{"formula": "MgMoO4·H2O", "sg": "No. 2", "case": "aluminum on the magnesium site (Al_Mg), under the most favorable growth conditions for the defect", "xc": "r2SCAN with HSE06 band edges", "remark": "further charges may be stable", "formation energy with Fermi level at valence band top (charge +1) [eV]": -2.84, "formation energy with Fermi level at valence band top (charge 0) [eV]": 2.03}
{"formula": "monocalcium aluminate", "sg": "No. 11", "case": "fluorine on the oxygen site (F_O), 2e site at (0.04, 0.25, 0.7), most favorable growth conditions for the defect", "xc": "r2SCAN with HSE06 band edges", "formation energy with Fermi level at valence band top (charge +1) [eV]": -3.26, "formation energy with Fermi level at valence band top (charge -1) [eV]": 7.98, "formation energy with Fermi level at valence band top (charge -2) [eV]": 14.91}
{"formula": "YSbS3", "sg": "No. 11", "case": "fluorine on the sulfur site (F_S), 2e site at (0.81, 0.25, 0.97), most favorable growth conditions for the defect", "xc": "r2SCAN+rVV10 with HSE06 band edges", "formation energy with Fermi level at valence band top (charge +1) [eV]": 0.15, "formation energy with Fermi level at valence band top (charge -1) [eV]": 2.21}
{"formula": "tetragonal SrHfO3", "sg": "I4/mcm", "case": "N on O's site, site 4a at 0 0 0.25, in the growth that favours it most", "xc": "r2SCAN with HSE06 band edges", "remark": "The perfect crystal gains by a distortion that a defect or a carrier set off in another calculation, so it is probably unstable at 0 K, and these numbers are for the undistorted form", "formation energy with Fermi level at valence band top (charge +3) [eV]": -2.34, "formation energy with Fermi level at valence band top (charge +2) [eV]": -1.30, "formation energy with Fermi level at valence band top (charge -1) [eV]": 3.79}
{"formula": "kyanite-type Al2GeO5", "sg": "No. 2", "case": "hydrogen interstitial defect (H_i), under the most favorable growth conditions for the defect", "xc": "r2SCAN with HSE06 band edges", "formation energy with Fermi level at valence band top (charge +1) [eV]": -2.13, "formation energy with Fermi level at valence band top (charge -1) [eV]": 6.82}
{"formula": "Cu2MgSiSe2S2", "sg": "Fmm2", "case": "V on Mg's site, in the growth that favours it most", "xc": "r2SCAN with HSE06 band edges", "remark": "further charges may be stable", "formation energy with Fermi level at valence band top (charge +2) [eV]": 1.01, "formation energy with Fermi level at valence band top (charge +1) [eV]": 0.46, "formation energy with Fermi level at valence band top (charge 0) [eV]": 1.10, "formation energy with Fermi level at valence band top (charge -1) [eV]": 3.49, "formation energy with Fermi level at valence band top (charge -2) [eV]": 6.50, "formation energy with Fermi level at valence band top (charge -3) [eV]": 8.85}
{"formula": "SnSb2Te4", "sg": "No. 166", "case": "tellurium vacancy (V_Te), 6c position, (x, y, z) = (0, 0, 0.13), growth chemical potentials minimizing the defect's E_form", "xc": "r2SCAN+rVV10 with HSE06 band edges", "remark": "further charges may be stable", "formation energy with Fermi level at valence band top (charge +2) [eV]": 1.21, "formation energy with Fermi level at valence band top (charge +1) [eV]": 1.52, "formation energy with Fermi level at valence band top (charge 0) [eV]": 1.68}
{"formula": "Ca2BiF", "sg": "No. 14", "case": "bismuth on the fluorine site (Bi_F), under the most favorable growth conditions for the defect", "xc": "r2SCAN+rVV10 with HSE06 band edges", "formation energy with Fermi level at valence band top (charge +1) [eV]": 1.99, "formation energy with Fermi level at valence band top (charge 0) [eV]": 2.25, "formation energy with Fermi level at valence band top (charge -1) [eV]": 3.45, "formation energy with Fermi level at valence band top (charge -2) [eV]": 5.35}
{"formula": "tungsten trioxide", "sg": "No. 14", "case": "fluorine on the oxygen site (F_O), 4e site at (0.04, 0.54, 0.28), most favorable growth conditions for the defect", "xc": "r2SCAN with HSE06 band edges", "remark": "further charges may be stable", "formation energy with Fermi level at valence band top (charge +1) [eV]": -2.93}
{"formula": "bismuthinite (bismuth sulfide)", "case": "sulfur self-interstitial (S_i), under the most favorable growth conditions for the defect", "xc": "r2SCAN+rVV10 with HSE06 band edges", "formation energy with Fermi level at valence band top (charge -2) [eV]": 4.41}
{"formula": "tin(IV) sulfite", "sg": "No. 14", "case": "gallium on the tin site (Ga_Sn), under the most favorable growth conditions for the defect", "xc": "r2SCAN with HSE06 band edges", "remark": "further charges may be stable", "formation energy with Fermi level at valence band top (charge 0) [eV]": 1.14, "formation energy with Fermi level at valence band top (charge -1) [eV]": 3.05}
{"formula": "Si2(CN2)N2", "sg": "Aea2", "case": "interstitial Ti, in equilibrium with the phases into which the crystal would decompose", "xc": "r2SCAN with HSE06 band edges", "formation energy with Fermi level at valence band top (charge -2) [eV]": 12.67, "formation energy with Fermi level at valence band top (charge -3) [eV]": 18.65, "formation energy with Fermi level at valence band top (charge -4) [eV]": 25.03}
{"formula": "α-tellurium dioxide", "case": "fluorine on the oxygen site (F_O), under the most favorable growth conditions for the defect", "xc": "r2SCAN with HSE06 band edges", "formation energy with Fermi level at valence band top (charge +1) [eV]": -1.71, "formation energy with Fermi level at valence band top (charge 0) [eV]": 1.33, "formation energy with Fermi level at valence band top (charge -1) [eV]": 3.94}
{"formula": "beta-magnesium pyrophosphate", "case": "hydrogen interstitial defect (H_i), under the most favorable growth conditions for the defect", "xc": "r2SCAN with HSE06 band edges", "formation energy with Fermi level at valence band top (charge +1) [eV]": -2.14, "formation energy with Fermi level at valence band top (charge -1) [eV]": 6.55}
{"formula": "indium tellurate", "sg": "No. 150", "case": "antimony on the tellurium site (Sb_Te), Wyck. 1a, frac. coords. 0 0 0, most defect-favoring growth limit", "xc": "r2SCAN with HSE06 band edges", "remark": "further charges may be stable", "formation energy with Fermi level at valence band top (charge +1) [eV]": 2.62, "formation energy with Fermi level at valence band top (charge 0) [eV]": 1.94, "formation energy with Fermi level at valence band top (charge -1) [eV]": 3.04}
{"formula": "Sr2CuGaO3S", "sg": "No. 129", "case": "lithium on the strontium site (Li_Sr), 2c position, (x, y, z) = (0.25, 0.25, 0.18), growth chemical potentials minimizing the defect's E_form", "xc": "r2SCAN with HSE06 band edges", "formation energy with Fermi level at valence band top (charge 0) [eV]": 1.67, "formation energy with Fermi level at valence band top (charge -1) [eV]": 1.77}
{"formula": "Ca5Ga2Sb6", "sg": "Pbam", "case": "interstitial H, in the growth that favours it most", "xc": "r2SCAN+rVV10 with HSE06 band edges", "formation energy with Fermi level at valence band top (charge +1) [eV]": 1.51, "formation energy with Fermi level at valence band top (charge 0) [eV]": 1.42, "formation energy with Fermi level at valence band top (charge -1) [eV]": 1.44}
{"formula": "Ca8AsP3I4", "sg": "No. 166", "case": "manganese on the calcium site (Mn_Ca), 18h site at (0.16, 0.84, 0.6), under the most favorable growth conditions for the defect", "xc": "r2SCAN+rVV10 with HSE06 band edges", "formation energy with Fermi level at valence band top (charge -1) [eV]": 3.04}
{"formula": "DyPS4", "sg": "No. 142", "case": "hydrogen interstitial defect (H_i), under the most favorable growth conditions for the defect", "xc": "r2SCAN with HSE06 band edges", "formation energy with Fermi level at valence band top (charge +1) [eV]": -0.33, "formation energy with Fermi level at valence band top (charge 0) [eV]": 2.04, "formation energy with Fermi level at valence band top (charge -1) [eV]": 3.98}
{"formula": "K2LiAlP2", "sg": "No. 72", "case": "potassium on the lithium site (K_Li), under the most favorable growth conditions for the defect", "xc": "r2SCAN with HSE06 band edges", "formation energy with Fermi level at valence band top (charge 0) [eV]": 1.27}
{"formula": "NaCuTiS3", "sg": "No. 62", "case": "hydrogen interstitial defect (H_i), under the most favorable growth conditions for the defect", "xc": "r2SCAN with HSE06 band edges", "remark": "further charges may be stable", "formation energy with Fermi level at valence band top (charge +1) [eV]": 0.67, "formation energy with Fermi level at valence band top (charge -1) [eV]": 2.97}
{"formula": "BaSr2MgSi2O8", "sg": "P-3m1", "case": "Co on Mg's site, in the growth that favours it most", "xc": "r2SCAN with HSE06 band edges", "remark": "further charges may be stable", "formation energy with Fermi level at valence band top (charge +1) [eV]": -1.28, "formation energy with Fermi level at valence band top (charge 0) [eV]": 0.31, "formation energy with Fermi level at valence band top (charge -1) [eV]": 4.89}
{"formula": "Ca4MgSi2N6", "sg": "No. 70", "case": "magnesium vacancy (V_Mg), under the most favorable growth conditions for the defect", "xc": "r2SCAN with HSE06 band edges", "formation energy with Fermi level at valence band top (charge +2) [eV]": 3.85, "formation energy with Fermi level at valence band top (charge +1) [eV]": 4.06, "formation energy with Fermi level at valence band top (charge -1) [eV]": 4.62, "formation energy with Fermi level at valence band top (charge -2) [eV]": 5.70}
{"formula": "TeSeO4", "sg": "No. 9", "case": "oxygen vacancy (V_O), Wyck. 4a, frac. coords. 0.5 0.25 0.82, most defect-favoring growth limit", "xc": "r2SCAN with HSE06 band edges", "formation energy with Fermi level at valence band top (charge +2) [eV]": -2.14, "formation energy with Fermi level at valence band top (charge +1) [eV]": -0.58, "formation energy with Fermi level at valence band top (charge 0) [eV]": 1.13, "formation energy with Fermi level at valence band top (charge -1) [eV]": 4.00, "formation energy with Fermi level at valence band top (charge -2) [eV]": 7.59}